{"compound": "Er0.6Si0.4O1.7 on top of GaN", "method": "dielectric-dependent PBE0", "remark": "a learned potential made the glass; 4f levels left out", "calculated electronic band gap of the insulating layer [eV]": 6.850}
{"compound": "Be0.9In0.1O1.05 on top of 4H-SiC", "method": "dielectric-dependent PBE0", "remark": "a learned potential made the glass", "calculated electronic band gap of the insulating layer [eV]": 6.21}